Crystal & Symmetry & Theory & Result \\
\hline
Na & P63/mmc & r2SCAN+D3(BJ) & volume of the unit cell 72.62 Å³; number of atoms in the cell 2 \\
In4BPAs4 & I4mm & PET-OMAD-S (machine-learned potential) & conventional cell volume (Z = 2) 420.9 Å³; volume per atom 21.05 Å³ \\
TaVSi$_2$ & R-3m & PBEsol & conventional cell volume (hexagonal axes) 183.7 Å³; number of atoms in the cell 12 \\
In$_3$Ga$_2$BSb$_6$ & P3m1 & PET-OMAD-S (machine-learned potential) & cell volume (12 atoms) 355.2 Å³ \\
PbSn$_3$S$_4$ & Pm & r2SCAN+rVV10 & unit cell volume 196.5 Å³; number of atoms in the cell 8 \\
C$_{18}$H$_8$O$_4$ & P2$_1$/c & rVV10 & conventional cell volume (120 atoms) 1180 Å³ \\
Fe5Pt3 & Cmmm & PBEsol & cell volume (16 atoms) 207.4 Å³ \\
Zr$_2$CuAs$_2$ & P6$_3$/mmc & MS-PBEl & unit-cell volume (Z = 2) 178.4 Å³ \\